crystal, space group, theory, remark, result
monoclinic MoSi2O7, "P21, #4", r2SCAN+rVV10, -, volume of the unit cell 1025 Å³; number of formula units Z 8; volume per atom 12.81 Å³
rutile-type cobaltous fluoride, -, PBE, -, cell volume 71.77 Å³; number of atoms in the cell 6
Cu5TeS4, P-3m1, r2SCAN+rVV10, -, cell volume 1078 Å³; number of formula units Z 6
ScHfIr2, Cmmm, r2SCAN, -, cell volume (8 atoms) 135.9 Å³; volume per atom 16.99 Å³
K2AuAs, Cmcm, r2SCAN, -, cell volume 471.7 Å³; number of atoms in the cell 16
K2ZnSiSe4, I-42m, r2SCAN, -, volume of the unit cell 415.0 Å³; number of formula units Z 2
monoclinic Fe2GaC (iron gallium carbide), "C2/m, #12", r2SCAN, not the ground state, unit cell volume 84.43 Å³; number of formula units Z 2
hexagonal Al5C3N, "P63mc, #186", PBEsol, -, cell volume 203.7 Å³; number of atoms in the cell 18
La3LuO6, P3m1, SevenNet-l3i5 (machine-learned potential), -, volume of the conventional unit cell 156.5 Å³; number of formula units Z 1; volume per atom 15.65 Å³
orthorhombic Hf2PbSiO8, "Cmm2, #35", LDA+U, -, volume of the conventional unit cell (24 atoms) 272.4 Å³
ZnCd3At8, P-3m1, PET-MAD-S 1.6+D3(BJ) (machine-learned potential), -, conventional cell volume 437.9 Å³; number of atoms in the cell 12
eta-Ta2N3, -, PET-OMAD-S (machine-learned potential), -, unit cell volume (20 atoms) 196.1 Å³; volume per atom 9.805 Å³
monoclinic CsPbInBr4Cl2, "C2, #5", SevenNet-l3i5 (machine-learned potential), -, cell volume V (18 atoms) 765.4 Å³; volume per atom 42.52 Å³
trigonal SnSi3 (tin silicide), "P3m1, #156", r2SCAN, -, unit cell volume 93.80 Å³; number of formula units Z 1; volume per atom 23.45 Å³
tetragonal HfSb (hafnium antimonide), "P4/nmm, #129", r2SCAN, -, conventional cell volume 92.76 Å³; number of atoms in the cell 4
cubic Li-Ir-Ga compound LiIrGa2, "Fm-3m, #225", SevenNet-0 (machine-learned potential), -, volume of the conventional unit cell (16 atoms) 227.3 Å³
triclinic Hf2Zr4Ga3O3 (hafnium zirconium gallium oxide), "P1, #1", HISS, -, volume of the unit cell 186.8 Å³; number of formula units Z 1
hexagonal Li-Mg-In compound LiMgIn, "P63/mmc, #194", r2SCAN, -, unit cell volume (Z = 2) 121.6 Å³
tetragonal Cu2Ge (copper germanide), "P4/nmm, #129", r2SCAN, -, unit cell volume 81.40 Å³; number of atoms in the cell 6
Al4SbAs3, P21, PET-OMAD-S+D3(BJ) (machine-learned potential), -, cell volume 342.7 Å³; number of formula units Z 2
monoclinic La-Zn-Al compound LaZnAl, "C2/m, #12", MACE-MPA-0 (machine-learned potential), -, unit cell volume 281.9 Å³; number of atoms in the cell 12
trigonal Ta2Zr4C3 (tantalum zirconium carbide), "P3m1, #156", PBEsol, -, cell volume V 139.8 Å³; number of atoms in the cell 9
A15 V3Al, -, PET-OMat-S (machine-learned potential), -, unit cell volume (8 atoms) 111.1 Å³; volume per atom 13.89 Å³
high-temperature barium metasilicate, -, r2SCAN-L, -, unit-cell volume 319.3 Å³; number of atoms in the cell 20
tetragonal Os5Sn2Si (osmium tin silicide), "I4/mmm, #139", PET-OMat-S (machine-learned potential), -, unit cell volume 255.4 Å³; number of formula units Z 2
WMnB, Cmcm, r2SCAN, -, volume of the conventional unit cell (Z = 4) 137.8 Å³
orthorhombic AlBNP, "Pmm2, #25", rev-vdW-DF2, -, unit cell volume (8 atoms) 129.6 Å³
cubic Zr-Co-Ir-In compound ZrCoIrIn, "F-43m, #216", r2SCAN, -, unit cell volume (16 atoms) 265.1 Å³
t-tellurium, -, rSCAN, -, cell volume V 107.4 Å³; number of atoms in the cell 3; volume per atom 35.78 Å³
trigonal CaSiTeO6, "P312, #149", SCAN, -, unit-cell volume (Z = 1) 105.8 Å³
La2SbTe3, P-4m2, r2SCAN+rVV10, -, unit cell volume (6 atoms) 188.8 Å³
PbY2O2, I4/mmm, r2SCAN, -, cell volume V (Z = 2) 206.4 Å³; volume per atom 20.64 Å³